Q: What does r2SCAN give for tetragonal RuNi3Y2P4 (P-4m2, no. 115)?
A: The distance between the nearest nickel and phosphorus atoms is 2.25 Å, the distance between the nearest ruthenium and phosphorus atoms is 2.36 Å and the distance between the nearest yttrium and phosphorus atoms is 2.97 Å.